At the AM05 level, Sc2In2GaN5 in R-3m shows a cell volume V (hexagonal axes) of 340.9 Å³ and a number of atoms in the cell of 30.

According to r²SCAN, ilmenite-type MgGeO3 in R-3, no. 148 has a cell volume (hexagonal axes) of 290.9 Å³ and a number of formula units Z of 6.

At the r²SCAN level, NbAu3 in P4/mmm shows a volume of the unit cell (4 atoms) of 69.92 Å³.

According to GGA-PBEsol, magnesium zinc nitride (Mg2ZnN2) in I4/mmm, no. 139 has a cell volume of 118.6 Å³ and a number of atoms in the cell of 10.

At the PBEsol+D3 level, ZnSiN2 in R3m shows a volume of the unit cell (hexagonal axes) of 124.0 Å³, a number of atoms in the cell of 12 and a volume per atom of 10.33 Å³.

At the r²SCAN level, intermetallic Ni6CuAgAl4 in I4/mmm, no. 139 shows a volume of the unit cell of 286.4 Å³ and a number of formula units Z of 2.

According to r²SCAN, Na2SiO3 in C2/m, no. 12 has a cell volume V (24 atoms) of 227.3 Å³.

At the SevenNet-l3i5+D3(BJ) (machine-learned potential) level, BaScCuTe3 in P21/m shows a volume of the conventional unit cell of 354.4 Å³, a number of formula units Z of 2 and a volume per atom of 29.53 Å³.

According to r²SCAN, Ni6AlSn in P4/mmm has a unit cell volume (Z = 1) of 94.16 Å³ and a volume per atom of 11.77 Å³.

At the GGA-PBEsol level, Ti3Bi in Cmcm shows a unit-cell volume (Z = 4) of 288.3 Å³.

According to r²SCAN, manganese zinc carbide (Mn2ZnC) in P6_3/mmc, no. 194 has a cell volume (Z = 2) of 91.44 Å³ and a volume per atom of 11.43 Å³.

According to GGA-PBEsol, GaAl5Sb3As3 in P3m1, no. 156 has a unit-cell volume (Z = 1) of 312.5 Å³.

According to r2SCAN+rVV10, C18H12Br2MnN6 in P-1, no. 2 has a volume of the conventional unit cell of 894.7 Å³ and a number of formula units Z of 2.

According to LDA, GeBi2SeTe3 in Imm2, no. 44 has a volume of the conventional unit cell of 439.8 Å³, a number of formula units Z of 2 and a volume per atom of 31.41 Å³.

According to PET-OMat-S (machine-learned potential), WCu2Al in P4/mmm has a unit cell volume (4 atoms) of 53.52 Å³.

According to HSE06+D3, Cs2K5SbTe2 in I4/mmm, no. 139 has a unit cell volume (Z = 2) of 803.6 Å³.